First-principles data

barium nickel boride BaNi6B4 (space group P-3m1); r2SCAN; d_NN(B–B) 1.72 Å; shortest Ni–B distance 2.06 Å; shortest Ba–Ni distance 3.12 Å
Sr-La-Co compound SrLa8Co2 (space group C2/m); r2SCAN; shortest La–Co distance 2.43 Å; shortest Sr–La distance 3.54 Å
Y3Mg3Rh2Zn (space group P-62m); r2SCAN; shortest Mg–Zn distance 2.73 Å; shortest Mg–Rh distance 2.82 Å; shortest Y–Rh distance 2.99 Å
C14H19NO3S (space group P-1); r2SCAN+rVV10; shortest C–H distance 1.08 Å; shortest C–O distance 1.36 Å; d_NN(C–C) 1.38 Å; shortest O–S distance 1.44 Å; shortest C–N distance 1.48 Å
La-Ir-Sn compound La2IrSn2 (space group C2/m); r2SCAN; shortest Ir–Sn distance 2.70 Å; shortest La–Ir distance 2.99 Å
tantalum boride Ta5B6 (space group Cmmm); r2SCAN; d_NN(B–B) 1.80 Å; shortest Ta–B distance 2.36 Å
C10H11NTe (space group P-1); r2SCAN+rVV10; shortest C–H distance 1.07 Å; d_NN(C–C) 1.21 Å; shortest C–N distance 1.37 Å; shortest C–Te distance 2.04 Å
Ni-Zn compound Ni3Zn4 (space group P63/m); r2SCAN; shortest Ni–Zn distance 2.49 Å; d_NN(Zn–Zn) 2.52 Å
V-Pt compound V2Pt3 (space group I4/mmm); r2SCAN; shortest V–Pt distance 2.66 Å; d_NN(Pt–Pt) 2.72 Å
strontium uranium zirconium nitride Sr3UZr2N6 (space group C2/m); r2SCAN; shortest U–N distance 2.29 Å; shortest Zr–N distance 2.30 Å; shortest Sr–N distance 2.66 Å
sodium calcium iron chloride NaCaFe2Cl8 (space group P-1); r2SCAN+U+rVV10; shortest Fe–Cl distance 2.23 Å; shortest Ca–Cl distance 2.71 Å; shortest Na–Cl distance 2.78 Å
lithium calcium lanthanum sulfide LiCaLaS3 (space group Pnma); r2SCAN; shortest Li–S distance 2.31 Å; shortest La–S distance 2.87 Å; shortest Ca–S distance 2.88 Å
sodium uranium oxide NaUO3 (space group Pnma); r2SCAN+U; shortest U–O distance 2.15 Å; shortest Na–O distance 2.38 Å
lithium cobalt oxide Li9Co7O16 (space group P-1); r2SCAN+U; shortest Co–O distance 1.83 Å; shortest Li–O distance 1.99 Å
thallium uranium plutonium sulfide Tl2UPu2S6 (space group C2/m); r2SCAN+rVV10; shortest U–S distance 2.71 Å; shortest Pu–S distance 2.79 Å; shortest Tl–S distance 3.22 Å
La4SnAsSe2 (space group P2/m); r2SCAN+rVV10; shortest La–As distance 3.08 Å; shortest La–Se distance 3.10 Å; shortest La–Sn distance 3.14 Å
iron molybdenum nitride Fe3Mo5N8 (space group C2/m); r2SCAN; shortest Mo–N distance 2.08 Å; shortest Fe–N distance 2.14 Å
europium silver scandium sulfide EuAgScS3 (space group C2/m); r2SCAN; shortest Ag–S distance 2.46 Å; shortest Sc–S distance 2.60 Å; shortest Eu–S distance 2.91 Å
Ta-Nb-W compound Ta5NbW6 (space group Immm); r2SCAN; shortest Nb–W distance 2.79 Å; shortest Ta–W distance 2.79 Å
CaPt4Ga2Al (space group R-3m); r2SCAN; shortest Pt–Al distance 2.42 Å; shortest Pt–Ga distance 2.49 Å; shortest Ca–Pt distance 3.12 Å
yttrium iron gallium carbide Y2FeGaC (space group P4/mmm); r2SCAN; shortest Fe–C distance 1.88 Å; shortest Y–C distance 2.49 Å; shortest Y–Ga distance 3.12 Å
cesium rubidium hafnium chloride CsRbHfCl6 (space group P-31c); r2SCAN+rVV10; shortest Hf–Cl distance 2.46 Å; shortest Rb–Cl distance 3.30 Å; shortest Cs–Cl distance 3.40 Å
Ba2Cu5Zn5 (space group Pmmm); r2SCAN; d_NN(Cu–Cu) 2.54 Å; shortest Cu–Zn distance 2.57 Å; shortest Ba–Cu distance 3.21 Å
Tl2BiAsTe4 (space group P2/m); r2SCAN+rVV10; shortest As–Te distance 2.95 Å; shortest Bi–Te distance 3.12 Å; shortest Tl–Te distance 3.30 Å
yttrium titanium fluoride YTiF6 (space group Immm); r2SCAN+U; shortest Ti–F distance 1.97 Å; shortest Y–F distance 2.16 Å
zirconium fluoride ZrF4 (space group P-1); r2SCAN; shortest Zr–F distance 2.03 Å
C6H12Li2O12S2 (space group P-1); r2SCAN+rVV10; shortest H–O distance 0.97 Å; shortest H–C distance 1.08 Å; shortest C–O distance 1.36 Å; d_NN(C–C) 1.39 Å; shortest O–S distance 1.46 Å; shortest Li–O distance 1.96 Å
C6H22N2O6P2 (space group P21/c); r2SCAN+rVV10; shortest H–O distance 1.00 Å; shortest H–N distance 1.03 Å; shortest C–H distance 1.09 Å; shortest H–P distance 1.40 Å; shortest P–O distance 1.51 Å
strontium calcium phosphide Sr2Ca6P (space group Fm-3m); r2SCAN; shortest Ca–P distance 2.88 Å; shortest Sr–Ca distance 4.05 Å
Ca-Ir-Cu-Sn compound Ca2Ir3CuSn4 (space group P-4m2); r2SCAN; shortest Ir–Sn distance 2.59 Å; shortest Cu–Sn distance 2.62 Å; shortest Ca–Sn distance 3.40 Å
V-Mn-Fe compound V2MnFe (space group P4/mmm); r2SCAN; shortest V–Fe distance 2.58 Å; shortest V–Mn distance 2.58 Å
strontium gallium nitride Sr3Ga2N4 (space group Pnna); r2SCAN; shortest Ga–N distance 1.96 Å; shortest Sr–N distance 2.49 Å